DFT results

r2SCAN meta-GGA run on HfVMo [Imma], (031) surface finished: surface formation energy = 2.82 J m⁻²